First-principles data

HSE06 gives Zn on Ga's site next to interstitial Ga in wurtzite GaN in P63mc (remark: Zn_Ga–Ga_i(+2) has rearranged away from the named sites; Zn_Ga–Ga_i(0) has rearranged away from the named sites) a trap level Et − Ev (+2/0) of 3.14 eV and a trap depth Ec − Et (+2/0) of 0.05 eV.
r²SCAN+rVV10 with HSE06 band edges predicts that a Ni-on-Ge substitution in germanium disulphide in P42/nmc (remark: further charges may be stable) has a trap level Et − Ev (0/-1) of 1.04 eV, a trap depth Ec − Et (0/-1) of 1.22 eV, a trap level Et − Ev (-1/-2) of 1.78 eV and a trap depth Ec − Et (-1/-2) of 0.48 eV.
r²SCAN with HSE06 band edges predicts that a Mg interstitial defect in alpha-trisilicon tetranitride (remark: further charges may be stable) has a trap level Et − Ev (+2/0) of 4.67 eV and a trap depth Ec − Et (+2/0) of 1.46 eV.
r²SCAN with HSE06 band edges predicts that a N-on-O substitution in Zr3GeO8 in I-42m (lattice site 8i, frac. coords [0.21, 0.21, 0.41]) (remark: further charges may be stable) has a trap level Et − Ev (+3/+2) of 1.23 eV, a trap depth Ec − Et (+3/+2) of 4.49 eV, a trap level Et − Ev (+2/+1) of 1.55 eV, a trap depth Ec − Et (+2/+1) of 4.18 eV, a trap level Et − Ev (+1/-1) of 1.92 eV and a trap depth Ec − Et (+1/-1) of 3.80 eV.
HSE06 gives a pair made of a Ti-on-Zr substitution and a La-on-Zr substitution in baddeleyite (zirconium(IV) oxide) (remark: the host may rearrange around La_Zr–Ti_Zr(+1); the host may rearrange around La_Zr–Ti_Zr(+2)) a trap level Et − Ev (+2/+1) of 0.26 eV and a trap depth Ec − Et (+2/+1) of 4.94 eV.
r²SCAN with HSE06 band edges gives Bi on Ba's site in Ba2Bi2O7 in Imma (site 4a at 0 0 0) (remark: further charges may be stable; Its formation energy is below zero at every Fermi level, so either the crystal takes up this defect in bulk, or a competing phase that would limit it isn't listed) a trap level Et − Ev (+1/0) of 1.42 eV and a trap depth Ec − Et (+1/0) of 0.01 eV.
r²SCAN+rVV10 with HSE06 band edges gives a La-on-Hg substitution in HgCdTe2 in Pmn21 a trap level Et − Ev (+1/0) of 0.71 eV and a trap depth Ec − Et (+1/0) of 0.00 eV.
r²SCAN+rVV10 with HSE06 band edges gives a Mg-on-Nd substitution in Na3NdSc2Te6 in C2/m (remark: 4f levels left out) a trap level Et − Ev (0/-1) of 0.02 eV and a trap depth Ec − Et (0/-1) of 1.49 eV.